{"formula": "YSn2N3", "sg": "P-3m1", "xc": "PBEsol", "unit-cell volume [Å³]": 85.15, "number of formula units Z": 1}
{"formula": "C9H7P3", "sg": "P-1, no. 2", "xc": "r2SCAN+D3(BJ)", "unit-cell volume [Å³]": 496.1, "number of formula units Z": 2}
{"formula": "Cu2ScGaS4", "sg": "I-4, no. 82", "xc": "LDA", "unit-cell volume [Å³]": 301.3, "number of formula units Z": 2}
{"formula": "PbZr2GeO8", "sg": "I-42m, no. 121", "xc": "r2SCAN", "unit-cell volume [Å³]": 273.8, "number of formula units Z": 2}
{"formula": "matlockite-type BaFCl", "sg": "P4/nmm, no. 129", "xc": "PBEsol", "unit-cell volume [Å³]": 136.6, "number of atoms in the cell": 6}
{"formula": "alpha-quartz GeO2", "xc": "r2SCAN", "unit-cell volume [Å³]": 122.3, "number of atoms in the cell": 9}
{"formula": "Cs2Rb2OIBr", "sg": "I4mm, no. 107", "xc": "mBEEF", "unit-cell volume [Å³]": 598.7, "number of formula units Z": 2}
{"formula": "HfSc3Ga4Sb4", "sg": "I4mm, no. 107", "xc": "HSE06", "unit-cell volume (24 atoms) [Å³]": 527.3}
{"formula": "Rh2InSn2", "sg": "P-3m1, no. 164", "xc": "r2SCAN", "unit-cell volume (Z = 1) [Å³]": 96.85}
{"formula": "ZrPt5", "sg": "P2/m, no. 10", "xc": "EAM (force field)", "unit-cell volume (6 atoms) [Å³]": 99.17}
{"formula": "InScTe", "sg": "P4/nmm", "xc": "HSE06", "unit-cell volume (Z = 2) [Å³]": 185.6}
{"formula": "Au2Ni3Sn2", "sg": "R-3m, no. 166", "xc": "r2SCAN", "unit-cell volume (hexagonal axes, 21 atoms) [Å³]": 329.8}
{"formula": "AuAg8", "sg": "I4/mmm, no. 139", "xc": "r2SCAN", "unit-cell volume (Z = 2) [Å³]": 311.9, "volume per atom [Å³]": 17.33}
{"formula": "CaMoN2", "sg": "P6_3/mmc, no. 194", "xc": "r2SCAN", "unit-cell volume [Å³]": 89.76, "number of formula units Z": 2}
{"formula": "CrTcO4", "sg": "I4_1md, no. 109", "xc": "r2SCAN+U", "unit-cell volume [Å³]": 248.6, "number of formula units Z": 4}
{"formula": "Pb3ZnSnGe4O14", "sg": "P1, no. 1", "xc": "r2SCAN", "unit-cell volume [Å³]": 325.0, "number of formula units Z": 1, "volume per atom [Å³]": 14.13}
{"formula": "MgHgZn2", "sg": "Fm-3m, no. 225", "xc": "PET-OMat-S (machine-learned potential)", "unit-cell volume (16 atoms) [Å³]": 295.3}
{"formula": "Hf3B", "sg": "P42/n", "xc": "r2SCAN", "unit-cell volume [Å³]": 555.5, "number of formula units Z": 8}
{"formula": "La5In2Ge", "sg": "Pbam", "xc": "r2SCAN", "unit-cell volume [Å³]": 509.1, "number of formula units Z": 2, "volume per atom [Å³]": 31.82}
{"formula": "TlMo3Te3", "sg": "P6_3/m, no. 176", "xc": "r2SCAN", "unit-cell volume [Å³]": 374.4, "number of atoms in the cell": 14, "volume per atom [Å³]": 26.74}
{"formula": "Hf9Mo4Ni", "sg": "P63/mmc", "xc": "r2SCAN", "unit-cell volume (Z = 2) [Å³]": 547.1}
{"formula": "TiAg3", "sg": "P6_3/mmc, no. 194", "xc": "EAM (force field)", "unit-cell volume [Å³]": 139.0, "number of formula units Z": 2}
{"formula": "Nb2VS6", "sg": "Cm, no. 8", "xc": "vdW-DF2", "unit-cell volume [Å³]": 380.0, "number of formula units Z": 2, "volume per atom [Å³]": 21.11}
{"formula": "Pb2Zn4S5Se", "sg": "R3m", "xc": "vdW-DF-cx", "unit-cell volume (hexagonal axes) [Å³]": 889.1, "number of formula units Z": 3}